TiOBr [Pmmn], at 300 K by r²SCAN+U+rVV10 -> lattice thermal conductivity κL 9.4 W/mK, kL (no isotope scattering) 9.6 W/mK, phonon thermal conductivity for a grain size of 100 nm 6.6 W/mK, phononic thermal diffusivity 5.0 mm²/s, CV 1.87 MJ/(m³ K), mode-heat-capacity-weighted average anharmonic linewidth as a percentage of frequency 1.8